Computed values

Q: What does r²SCAN with HSE06 band edges give for a copper interstitial (Cu$_{i}$) in monoclinic copper germanium sulfide (remark: further charges may be stable)?
A: The transition level (1-/1+) above E$_{v}$ is 1.18 eV and the transition level (1-/1+) below E$_{c}$ is 0.02 eV.